Simulation summary

| crystal | symmetry | method | total spin moment [μB/formula unit] |
|---|---|---|---|
| La₂Ni₈Zn₉ | R-3m | r2SCAN | 0.00 |